Formula & Space group & Functional & Result \\
\hline
cerium neptunium oxide (Ce$_{2}$NpO$_{6}$) & P-3m1 & r²SCAN+U & ⟨V$_{Bader}$⟩(Ce) 14.9 Å³; ⟨V$_{Bader}$⟩(Np) 15.6 Å³; ⟨V$_{Bader}$⟩(O) 12.5 Å³ \\
BaPtP2O7 & Pnma & DFT-r2SCAN & ⟨V$_{Bader}$⟩(Ba) 25.6 Å³; ⟨V$_{Bader}$⟩(Pt) 18.5 Å³; ⟨V$_{Bader}$⟩(P) 2.8 Å³; ⟨V$_{Bader}$⟩(O) 15.9 Å³ \\
copper tin sulfide (Cu$_{8}$SnS$_{8}$) & P-4m2 & DFT-r2SCAN & ⟨V$_{Bader}$⟩(Cu) 12.7 Å³; ⟨V$_{Bader}$⟩(Sn) 18.3 Å³; ⟨V$_{Bader}$⟩(S) 22.6 Å³ \\
Ba-Rh-Zn compound BaRhZn$_{2}$ & R3m & DFT-r2SCAN & ⟨V$_{Bader}$⟩(Ba) 30.5 Å³; ⟨V$_{Bader}$⟩(Rh) 25.8 Å³; ⟨V$_{Bader}$⟩(Zn) 19.1 Å³ \\
C$_{14}$H$_{6}$CaCuN$_{2}$O$_{8}$ & P2$_{1}$/c & r²SCAN+rVV10 & ⟨V$_{Bader}$⟩(Ca) 12.0 Å³; ⟨V$_{Bader}$⟩(Cu) 11.0 Å³; ⟨V$_{Bader}$⟩(C) 8.2 Å³; ⟨V$_{Bader}$⟩(O) 16.3 Å³; ⟨V$_{Bader}$⟩(N) 12.9 Å³; ⟨V$_{Bader}$⟩(H) 6.0 Å³ \\
cesium strontium uranium selenide (Cs$_{2}$SrUSe$_{4}$) & P2/m & r²SCAN+rVV10 & ⟨V$_{Bader}$⟩(Cs) 38.9 Å³; ⟨V$_{Bader}$⟩(Sr) 19.5 Å³; ⟨V$_{Bader}$⟩(U) 21.6 Å³; ⟨V$_{Bader}$⟩(Se) 39.6 Å³ \\
niobium nickel boride (Nb$_{2}$Ni$_{3}$B$_{2}$) & Cmmm & DFT-r2SCAN & ⟨V$_{Bader}$⟩(Nb) 11.8 Å³; ⟨V$_{Bader}$⟩(Ni) 12.2 Å³; ⟨V$_{Bader}$⟩(B) 8.6 Å³ \\
Ca-Mg-Cu-Sn compound Ca$_{2}$MgCu$_{3}$Sn$_{4}$ & P-4m2 & DFT-r2SCAN & ⟨V$_{Bader}$⟩(Ca) 15.2 Å³; ⟨V$_{Bader}$⟩(Mg) 6.8 Å³; ⟨V$_{Bader}$⟩(Cu) 19.6 Å³; ⟨V$_{Bader}$⟩(Sn) 31.1 Å³ \\
YSc2Pt & Immm & DFT-r2SCAN & ⟨V$_{Bader}$⟩(Y) 18.7 Å³; ⟨V$_{Bader}$⟩(Sc) 16.8 Å³; ⟨V$_{Bader}$⟩(Pt) 36.0 Å³ \\
CaAg(SO$_{4}$)$_{2}$ & P-1 & DFT-r2SCAN & ⟨V$_{Bader}$⟩(Ag) 18.4 Å³; ⟨V$_{Bader}$⟩(Ca) 12.1 Å³; ⟨V$_{Bader}$⟩(S) 3.4 Å³; ⟨V$_{Bader}$⟩(O) 14.9 Å³ \\
Ca2CrZrO6 & P21/c & r²SCAN+U & ⟨V$_{Bader}$⟩(Ca) 11.5 Å³; ⟨V$_{Bader}$⟩(Cr) 6.7 Å³; ⟨V$_{Bader}$⟩(Zr) 9.8 Å³; ⟨V$_{Bader}$⟩(O) 12.9 Å³ \\
Y3Cu4Si2 & P-62m & DFT-r2SCAN & ⟨V$_{Bader}$⟩(Y) 15.1 Å³; ⟨V$_{Bader}$⟩(Cu) 17.1 Å³; ⟨V$_{Bader}$⟩(Si) 23.7 Å³ \\
RbGeH2 & C2 & r²SCAN+rVV10 & ⟨V$_{Bader}$⟩(Rb) 30.2 Å³; ⟨V$_{Bader}$⟩(Ge) 32.6 Å³; ⟨V$_{Bader}$⟩(H) 12.7 Å³ \\
WSF4 & Pca21 & r²SCAN+U+rVV10 & ⟨V$_{Bader}$⟩(W) 10.1 Å³; ⟨V$_{Bader}$⟩(S) 31.9 Å³; ⟨V$_{Bader}$⟩(F) 15.0 Å³ \\
barium nickel copper phosphide (Ba$_{2}$NiCuP$_{2}$) & P-6m2 & DFT-r2SCAN & ⟨V$_{Bader}$⟩(Ba) 25.8 Å³; ⟨V$_{Bader}$⟩(Ni) 17.0 Å³; ⟨V$_{Bader}$⟩(Cu) 16.7 Å³; ⟨V$_{Bader}$⟩(P) 25.4 Å³ \\
Ta8Nb2Au & C2/m & DFT-r2SCAN & ⟨V$_{Bader}$⟩(Ta) 17.6 Å³; ⟨V$_{Bader}$⟩(Nb) 16.6 Å³; ⟨V$_{Bader}$⟩(Au) 22.4 Å³ \\